DFT results

r2SCAN meta-GGA predicts that Sr3MgIn2 in Cmmm has a permittivity at 633 nm (ε1) of -6.8 and a permittivity at 633 nm (ε2) of 15.